Simulation summary

Within HSE06, NbPd$_8$ (100) in I4/mmm (4.1 Å film) is found to have a work function of 4.39 eV.
Within r2SCAN+rVV10, Ba$_4$ZnGa in P4/mmm is found to have a field gradient Vzz (Ga) of -2.52 ×10²¹ V/m², a field gradient's asymmetry (Ga) of 0.00, a quadrupole coupling size (Ga) of 10.4 MHz and a highest NQR line (Ga) of 5.20 MHz.
SrMg$_2$Ni$_2$ in I4/mmm was studied in r²SCAN, where its bulk modulus equals 56 GPa.
BaLaAgS$_3$ in Pnma was studied in r2SCAN+rVV10, where its gap slope with pressure equals -16.6 meV/GPa, its calculated gap slope with log volume equals 0.80 eV, its calculated least direct gap slope with log volume equals 0.80 eV and its hydrostatic bulk modulus equals 48.5 GPa.
Within r2SCAN+U, Np$_3$CmO$_8$ in P$\bar{1}$ is found to have a net moment of 15 μB per formula unit and a magnetisation of 1.09 T.
MgZn$_2$O$_3$ in Immm was studied in r²SCAN, where its energy of formation equals -2.02 eV/atom.
B4Nb5Ru10Zn in P4/m was studied in r²SCAN, where its elastic constant (C16) equals -4.0 GPa.
Within r²SCAN, cesium hexatantalate in I4/m (at 300 K) is found to have a frequency below which heat is carried in 100 nm grains (50%) of 23 cm-1 and a frequency below which heat is carried in 100 nm grains (90%) of 107 cm-1.
Within r²SCAN, Ag3PSe4 in Pmn21 is found to have a largest longitudinal e of 0.37 C/m², a largest longitudinal d of 10.4 pC/N, a largest shear d of 16.8 pC/N, a size of hydrostatic d of 3.5 pC/N, a largest longitudinal g of 94.5 mV m/N and a largest thickness coupling k2 of 2.1 %.
Within r²SCAN, mu-W$_6$Fe$_7$ is found to have an electrons per atom (filled shells, W 5d) of 5.0, a band centre from the Fermi level (filled shells, W 5d) of -2.87 eV, an electrons per atom (filled shells, Fe 3d) of 6.7 and a band centre from the Fermi level (filled shells, Fe 3d) of -2.75 eV.
Within HSE06, interstitial F next to interstitial H in monoclinic HfO2 in P21/c (remark: F_i–H_i can rearrange into a lower defect; F_i can rearrange into a lower defect) is found to have a binding energy (positive if they attract) (F_i(-1) + H_i(+1) → F_i–H_i(0)) of 0.70 eV and a binding energy (positive if they attract) (F_i(-1) + H_i(-1) → F_i–H_i(-2)) of -0.08 eV.
Within r²SCAN, Hf$_3$Zr$_3$TaN$_8$ in R$\bar{3}$m is found to have a field gradient Vzz (Hf) of 4.06 ×10²¹ V/m², a field gradient's asymmetry (Hf) of 0.23, a quadrupole coupling size (Hf) of 331 MHz, a highest NQR line (Hf) of 70.5 MHz, a field gradient Vzz (Zr) of -1.38 ×10²¹ V/m² and a field gradient's asymmetry (Zr) of 0.92.
Within r2SCAN+rVV10, LaYAg$_2$Bi$_4$ in P4mm is found to have a unscreened plasma energy of free electrons of 4.43 eV, a least unscreened plasma energy over polarisations of 2.34 eV, a lowest plasmon of 12.50 eV, a sunlight absorbed by an opaque piece of 44 %, a daylight through a 10 nm film of 22 % and a width of hyperbolic range of 0.04 eV.
HfAu8Zn2 in C2/m was studied in HSE06, where its calculated band gap equals 0.00 eV.
Y2InSbO7 in Imma was studied in r²SCAN, where its highest phonon frequency equals 813 cm-1, its mean phonon frequency equals 346 cm-1, its Debye temperature of the mean phonon frequency equals 663 K, its widest phonon gap equals 20 cm-1, its zero point energy equals 64.3 meV/atom and its isochoric specific heat at 298 K equals 0.404 J/(g K).
Y$_2$SiSe in C2/c was studied in r²SCAN, where its calculated band gap equals 0.00 eV.